CuHgO2 (space group P2_1/c); r2SCAN+U; net moment per formula unit: 0.00 μB
SbSiSe3 (space group R-3); HSE06+D3; net moment per formula unit: 0.00 μB
KCuZnTiSe3S (space group Ama2); r2SCAN; net moment per formula unit: 0.00 μB
V16Fe32Al15Si (space group Im-3m); r2SCAN; net moment per formula unit: 0.00 μB
AmZr2F12 (space group C2/m); r2SCAN; net moment per formula unit: 5.00 μB
Fe6PtPd (space group P4/mmm); PBEsol (remark: another spin order may be lower); net moment per formula unit: 16.55 μB
Cs2InF5 (space group P4/mmm); r2SCAN; net moment per formula unit: 0.00 μB
Mn2Fe3Ni2 (space group C2/m); HSE06 (remark: not the ground state); net moment per formula unit: 16.99 μB
MgTi2Au3 (space group P4/mmm); HISS (remark: doubtful; another spin order may be lower); net moment per formula unit: 2.14 μB
DyRhPd6 (space group Fm-3m); r2SCAN (remark: 4f moments left out); net moment per formula unit: 0.00 μB
potassium fluoroborate (space group Cmcm); r2SCAN0; net moment per formula unit: 0.00 μB
MnPdSeS3 (space group Cm); LDA (remark: another spin order may be lower); net moment per formula unit: 2.69 μB
CeB3C3 (space group R3m); r2SCAN (remark: another spin order may be lower); net moment per formula unit: 0.74 μB
CsCl-type plutonium monoantimonide; r2SCAN (remark: another spin order may be lower); net moment per formula unit: 5.71 μB
CaMgF4 (space group Cmc2_1); r2SCAN+rVV10; net moment per formula unit: 0.00 μB
MnGa3 (space group Pnma); r2SCAN; net moment per formula unit: 0.00 μB
Na2PdH4 (space group I4/mmm); r2SCAN; net moment per formula unit: 0.00 μB
Ba5Zr2P3 (space group P-1); r2SCAN (remark: the magnetic order is undecided); net moment per formula unit: 0.5 μB
AgFeS2O8 (space group C2/m); PBE+U; net moment per formula unit: 0.00 μB
Be2SiP2Se (space group I-4m2); r2SCANh; net moment per formula unit: 0.00 μB
Nb6CoRh (space group Pm-3); PBE; net moment per formula unit: 0.00 μB
MoSbO5 (space group Pc); r2SCAN+rVV10; net moment per formula unit: 0.00 μB
TbCoC2 (space group Amm2); r2SCAN (remark: 4f moments left out); net moment per formula unit: 0.00 μB
Mg2NiO3 (space group P-3m1); LDA; net moment per formula unit: 2.00 μB
Pt2Al (space group C2/m); PBE; net moment per formula unit: 0.00 μB
EuCd2As2 (space group P-3m1); PBEsol; net moment per formula unit: 6.98 μB
CsRbPb2Br6 (space group I-42m); r2SCAN+rVV10; net moment per formula unit: 0.00 μB
NiPd (space group P4/nmm); r2SCAN; net moment per formula unit: 1.0 μB
SrCr2O4 (space group Pmn2_1); r2SCAN; net moment per formula unit: 0.00 μB
PbMg15Ge8Si8N32 (space group P1); r2SCANh; net moment per formula unit: 0.00 μB
V13S24 (space group R-3); r2SCAN; net moment per formula unit: 17.00 μB
cubic perovskite strontium ferrate(IV) (space group Pm-3m); PBEsol; net moment per formula unit: 3.46 μB